Calculated properties

compound & space group & method & remark & result \\
\hline
(As$_{4}$SeS$_{2}$)(As$_{4}$S$_{3}$)$_{2}$ & P$\bar{1}$ & r²SCAN+rVV10 & - & D$_{calc}$ 3.63 g cm⁻³; decomposition energy (negative if stable) 22 meV atom⁻¹; cohesive energy 3.16 eV atom⁻¹ \\
Zr–Hf–O glass (27 at.% Zr, 6.3 at.% Hf and 66.7 at.% O) & - & r²SCAN+rVV10 & a learned potential made the glass & material density 6.270 g cm⁻³; Young's modulus 132.998 GPa; average cation coordination number 6.530; mean bond length ⟨d⟩ 2.130 Å; energy of formation ΔE$_{f}$ -3.670 eV atom⁻¹ \\
Hf2ZrS4Se2 & P3m1 & r²SCAN+D3(BJ) & - & D$_{calc}$ 5.788 g cm⁻³; avg. NN distance r$_{NN}$ 2.576 Å; unit cell dimension a 3.682 Å; c 17.94 Å; Zr-site bond length averaged over the 6 nearest neighbours 2.616 Å \\
Fe5Co & Cmmm & r2SCAN meta-GGA & - & D$_{calc}$ 8.10 g cm⁻³ \\
PtIn$_{4}$ & Pm$\bar{3}$m & r2SCAN meta-GGA & - & D$_{calc}$ 7.806 g cm⁻³; avg. NN distance r$_{NN}$ 2.806 Å; unit cell dimension a 5.183 Å; Pt-site bond length averaged over the 6 nearest neighbours 2.591 Å \\
CaCu$_{6}$Ge$_{2}$ & I4/mmm & r²SCAN+rVV10 & - & D$_{calc}$ 7.20 g cm⁻³; decomposition energy (negative if stable) 53 meV atom⁻¹; cohesive energy 4.08 eV atom⁻¹; N(E$_{F}$) 0.31 per eV per atom \\
KY$_{4}$CoNi$_{2}$C$_{9}$ & Pmn2$_{1}$ & r2SCAN meta-GGA & - & D$_{calc}$ 4.64 g cm⁻³; decomposition energy (negative if stable) 79 meV atom⁻¹; cohesive energy 6.17 eV atom⁻¹; N(E$_{F}$) 0.28 per eV per atom \\
In–Sn–O glass (20.2 at.% In, 16.5 at.% Sn and 63.3 at.% O) & - & r²SCAN+rVV10 & a learned potential made the glass & material density 6.709 g cm⁻³; Young's modulus 116.640 GPa; average cation coordination number 5.789; mean bond length ⟨d⟩ 2.120 Å; energy of formation ΔE$_{f}$ -1.782 eV atom⁻¹ \\
Ag2AlF6 & Pnnn & r2SCAN meta-GGA & - & D$_{calc}$ 4.83 g cm⁻³; cohesive energy 4.00 eV atom⁻¹ \\
Zn$_{7}$BeTeSe$_{7}$ & P1 & r2SCAN meta-GGA & - & D$_{calc}$ 5.26 g cm⁻³; cohesive energy 2.94 eV atom⁻¹ \\
RbSc$_{2}$F$_{7}$ & Cmmm & r²SCAN+rVV10 & - & D$_{calc}$ 3.63 g cm⁻³; decomposition energy (negative if stable) -12 meV atom⁻¹; cohesive energy 5.65 eV atom⁻¹ \\
BaCu$_{4}$N$_{2}$ & P$\bar{1}$ & r2SCAN meta-GGA & - & D$_{calc}$ 6.62 g cm⁻³; decomposition energy (negative if stable) 135 meV atom⁻¹; cohesive energy 4.04 eV atom⁻¹; N(E$_{F}$) 0.27 per eV per atom \\